Calculated properties

Within HSE06, Rb$_2$MnSc$_2$Te$_6$ (C2/m) is found to have a computed band gap in one spin channel of 1.52 eV.

Ca2MnGaSe5 (Cmc21) was studied in HSE06, where its computed band gap in one spin channel equals 2.38 eV.